Sr4FeO5 (Immm) | a learned potential, harmonic, at constant volume, on a structure that the potential relaxed and DFT didn't | lattice specific heat C$_{v}$ at 298 K (harmonic phonons, ML potential): 218 J/(mol K)